Calculated properties

We ran PET-OMAD-S (machine-learned potential) on Cs2AgInBr3Cl3 (space group Cmcm, No. 63) and found that its cell volume is 1218 Å³ and its number of formula units Z is 4. We ran r²SCAN on AcTc2O8Br (space group C2/m, No. 12) and found that its cell volume (24 atoms) is 531.4 Å³.